Computed values

When Li$_4$CaAs$_2$ (#166) is calculated with r2SCAN, the theoretical density is 2.88 g/cm^3, the energy relative to competing phases is 6 meV atom⁻¹ and the cohesive energy per atom is 3.01 eV atom⁻¹.
Experimentally, FeAs (Pnma) has a density of 7.83 g/cm³. When FeAs (#129) is calculated with r2SCAN, the theoretical density is 5.16 g/cm^3, the cohesive energy per atom is 3.67 eV atom⁻¹ and the density of states at the Fermi level is 0.415 per eV per atom.
We ran r2SCAN+rVV10 on LiNbO3-type FeScO$_3$ and found that its theoretical density is 4.60 g/cm^3, its energy relative to competing phases is 36 meV atom⁻¹ and its cohesive energy per atom is 6.32 eV atom⁻¹.
We ran r2SCAN+rVV10 on KNiCl$_3$ (#221) and found that its theoretical density is 3.13 g/cm^3, its energy relative to competing phases is 31 meV atom⁻¹ and its cohesive energy per atom is 3.53 eV atom⁻¹.
When Ga(NH2)F2 (C2/m) is calculated with r2SCAN+rVV10, the theoretical density is 3.29 g/cm^3, the energy relative to competing phases is 47 meV atom⁻¹ and the cohesive energy per atom is 3.96 eV atom⁻¹.
When WI$_2$F$_6$ (#69) is calculated with optB86b-vdW, the theoretical density is 4.80 g/cm^3 and the density of states at the Fermi level is 0.187 per eV per atom.
When CaSi2H4I2 (C2/m) is calculated with rev-vdW-DF2, the theoretical density is 3.05 g/cm^3 and the energy relative to competing phases is 50 meV atom⁻¹.
When GdNiAl (P-62m) is calculated with r2SCAN, the theoretical density is 7.35 g/cm^3, the cohesive energy per atom is 4.63 eV atom⁻¹ and the density of states at the Fermi level is 0.62 per eV per atom.